Zr5CuGe3 in P63/mcm / r2SCAN meta-GGA / electric field gradient (EFG) Vzz at copper nuclei -1.53 ×10²¹ V/m² / (Vxx − Vyy)/Vzz at the Cu site 0.00 / absolute value of the nuclear quadrupole coupling constant of copper 8.12 MHz / max. NQR freq. (Cu) 4.06 MHz / electric field gradient (EFG) Vzz at germanium nuclei 5.01 ×10²¹ V/m² / (Vxx − Vyy)/Vzz at the Ge site 0.72
TiAuGa2 in Cmcm / r2SCAN meta-GGA / electric field gradient (EFG) Vzz at titanium nuclei -4.22 ×10²¹ V/m² / (Vxx − Vyy)/Vzz at the Ti site 0.27 / absolute value of the nuclear quadrupole coupling constant of titanium 25.2 MHz / max. NQR freq. (Ti) 5.37 MHz / electric field gradient (EFG) Vzz at gallium nuclei -4.81 ×10²¹ V/m² / (Vxx − Vyy)/Vzz at the Ga site 0.52
C8H16N4O2 in P21/c / r2SCAN+rVV10 / electric field gradient (EFG) Vzz at oxygen nuclei -18.7 ×10²¹ V/m² / (Vxx − Vyy)/Vzz at the O site 0.88 / absolute value of the nuclear quadrupole coupling constant of oxygen 11.5 MHz / max. NQR freq. (O) 3.11 MHz
Hf2ZrCoIr2Al3 in Amm2 / r2SCAN meta-GGA / electric field gradient (EFG) Vzz at zirconium nuclei 5.73 ×10²¹ V/m² / (Vxx − Vyy)/Vzz at the Zr site 0.11
PdPt4Zn in P-1 / r2SCAN meta-GGA / electric field gradient (EFG) Vzz at palladium nuclei -2.27 ×10²¹ V/m² / (Vxx − Vyy)/Vzz at the Pd site 0.74 / absolute value of the nuclear quadrupole coupling constant of palladium 36.2 MHz / max. NQR freq. (Pd) 10.0 MHz / electric field gradient (EFG) Vzz at zinc nuclei -2.27 ×10²¹ V/m² / (Vxx − Vyy)/Vzz at the Zn site 0.45
Hf2GeSi in P21/m / r2SCAN meta-GGA / electric field gradient (EFG) Vzz at germanium nuclei -6.16 ×10²¹ V/m² / (Vxx − Vyy)/Vzz at the Ge site 0.94 / absolute value of the nuclear quadrupole coupling constant of germanium 29.2 MHz / max. NQR freq. (Ge) 4.50 MHz / electric field gradient (EFG) Vzz at silicon nuclei -1.95 ×10²¹ V/m² / (Vxx − Vyy)/Vzz at the Si site 0.08
K2Sb2Te3S in P1 / r2SCAN+rVV10 / electric field gradient (EFG) Vzz at sulfur nuclei 14.5 ×10²¹ V/m² / (Vxx − Vyy)/Vzz at the S site 0.40 / absolute value of the nuclear quadrupole coupling constant of sulfur 24.3 MHz / max. NQR freq. (S) 12.4 MHz
L12 TiCo3 in Pm-3m / r2SCAN meta-GGA / electric field gradient (EFG) Vzz at titanium nuclei 0.00 ×10²¹ V/m² / electric field gradient (EFG) Vzz at cobalt nuclei -0.28 ×10²¹ V/m² / (Vxx − Vyy)/Vzz at the Co site 0.00 / absolute value of the nuclear quadrupole coupling constant of cobalt 2.80 MHz / max. NQR freq. (Co) 0.600 MHz
CsRb2LaBr6 in P21/c / r2SCAN+rVV10 / electric field gradient (EFG) Vzz at cesium nuclei 5.00 ×10²¹ V/m² / (Vxx − Vyy)/Vzz at the Cs site 0.85 / absolute value of the nuclear quadrupole coupling constant of cesium 0.414 MHz / max. NQR freq. (Cs) 0.082 MHz / electric field gradient (EFG) Vzz at rubidium nuclei 2.64 ×10²¹ V/m² / (Vxx − Vyy)/Vzz at the Rb site 0.54
YCu4Ag in F-43m / r2SCAN meta-GGA / electric field gradient (EFG) Vzz at yttrium nuclei 0.00 ×10²¹ V/m² / electric field gradient (EFG) Vzz at copper nuclei -3.84 ×10²¹ V/m² / (Vxx − Vyy)/Vzz at the Cu site 0.00 / absolute value of the nuclear quadrupole coupling constant of copper 20.4 MHz / max. NQR freq. (Cu) 10.2 MHz / electric field gradient (EFG) Vzz at silver nuclei 0.00 ×10²¹ V/m²
SrLa3Ni8 in R3m / r2SCAN meta-GGA / electric field gradient (EFG) Vzz at strontium nuclei -0.38 ×10²¹ V/m² / (Vxx − Vyy)/Vzz at the Sr site 0.00 / absolute value of the nuclear quadrupole coupling constant of strontium 2.82 MHz / max. NQR freq. (Sr) 0.470 MHz
CaPdSn2 in Cmcm / r2SCAN meta-GGA / electric field gradient (EFG) Vzz at calcium nuclei -1.24 ×10²¹ V/m² / (Vxx − Vyy)/Vzz at the Ca site 0.82 / absolute value of the nuclear quadrupole coupling constant of calcium 1.22 MHz / max. NQR freq. (Ca) 0.242 MHz / electric field gradient (EFG) Vzz at tin nuclei 13.2 ×10²¹ V/m² / (Vxx − Vyy)/Vzz at the Sn site 0.50